{"compound": "Sc₅Mg₂RuIr₂", "space_group": "P4/mbm, no. 127", "method": "r²SCAN", "3d-projected local density of states at the Fermi level per eV per scandium atom": 0.96, "4d-projected local density of states at the Fermi level per eV per ruthenium atom": 0.39, "5d-projected local density of states at the Fermi level per eV per iridium atom": 0.43}
{"compound": "BaCdNiF₆", "space_group": "P-31c, no. 163", "method": "r²SCAN+U", "in-plane electron effective mass m*ab [m0]": 0.56, "effective electron mass in the c direction [m0]": 0.63}
{"compound": "ScRuCu₄", "space_group": "F-43m, no. 216", "method": "r²SCAN", "Cu–Cu nearest-neighbor distance [Å]": 2.40, "shortest Ru–Cu distance [Å]": 2.82, "shortest Sc–Cu distance [Å]": 2.82}
{"compound": "monoclinic FePO₄", "method": "r²SCAN+U", "remark": "without LO-TO splitting", "highest optical phonon frequency at Γ [cm^-1]": 1206}
{"compound": "Ti₂C", "space_group": "Fd-3m, no. 227", "method": "PBEsol", "theoretical energy band gap [eV]": 0.00}
{"compound": "Gd₂Zr₂O₇ pyrochlore", "method": "r²SCAN and HSE06", "maximum polar-mode LO frequency ωLO [cm^-1]": 691}
{"compound": "ordered Mg₀.₅Hg₀.₅S", "space_group": "P3m1, no. 156", "method": "r²SCAN", "pressure dependence ∂νi/∂P of the highest-frequency vibration [cm-1/GPa]": 10.6, "Grüneisen parameter of the highest-frequency mode": 1.90, "γ_min for phonon modes with ω ≥ 50 cm-1": 1.02, "incompressibility [GPa]": 59}
{"compound": "C₆H₁₄Cl₂N₈Sn", "space_group": "P2₁/c, no. 14", "method": "r²SCAN+rVV10", "ΔHf [eV per atom]": -0.12}
{"compound": "GdMnO₃", "space_group": "Pnma, no. 62", "method": "r²SCAN+U", "RMS atomic displacement (O, a axis, 298 K) [Å]": 0.080, "rms vibrational amplitude of O in the b direction at 298 K [Å]": 0.076, "rms displacement of O along c at 298 K [Å]": 0.075}
{"compound": "Sr₂FeNbO₆", "space_group": "I4/m, no. 87", "method": "r²SCAN+U", "site magnetic moment (max.) [Bohr magnetons]": 4.02, "magnetisation μ0M [T]": 0.00, "magnetic energy difference ΔE = E_other − EFM (lowest-energy other order) [meV per magnetic atom]": -26}
{"compound": "LiTbSe2", "space_group": "R-3m", "system": "interstitial Se, in the growth that favours it most", "method": "r²SCAN with HSE06 band edges", "remark": "further charges may be stable", "formation energy E_f of the defect with charge +2 for a Fermi level at the top of the valence band [eV]": 0.84, "formation energy E_f of the defect with charge +1 for a Fermi level at the top of the valence band [eV]": 1.30, "formation energy E_f of the defect with charge 0 for a Fermi level at the top of the valence band [eV]": 1.65, "formation energy E_f of the defect with charge -2 for a Fermi level at the top of the valence band [eV]": 6.00}
{"compound": "(11-20)-oriented HfZrCS surface", "space_group": "R3m, no. 160", "system": "6.7 Å slab", "method": "PBEsol", "theoretical energy band gap [eV]": 0.00}
{"compound": "Nb₆PdSn", "space_group": "Cmmm, no. 65", "method": "r²SCAN", "spectral width of the indefinite-permittivity range [eV]": 0.00, "avg. Im ε_inter for λ from 800 to 2500 nm": 53}
{"compound": "FrK2CoO2", "space_group": "I4/mmm", "method": "r²SCAN shifted to the HSE06 gap", "zero-frequency electronic refractive index": 1.97, "ε∞": 3.87, "index of refraction n for 589 nm light": 2.11, "long-wavelength birefringence": 0.181, "optical anisotropy Δn (589 nm)": 0.329, "direct-transition absorption onset at α = 1 × 10⁴ cm⁻¹ [eV]": 2.49}
{"compound": "amorphous Si2N2O", "system": "In on Si's site, mean over sites", "method": "HSE06", "remark": "this method failed its lab check in oxides; a learned potential made the glass", "transition level ε(−/0) measured from the VBM [eV]": 0.78, "transition level ε(−/0) measured down from the CBM [eV]": 3.91}
{"compound": "VWFe₂", "space_group": "P4/mmm, no. 123", "method": "r²SCAN + SOC", "orbital moment per Fe atom (M ∥ c) [Bohr magnetons]": 0.082, "orbital contribution to the Fe magnetic moment with spins oriented along the a axis [Bohr magnetons]": 0.084}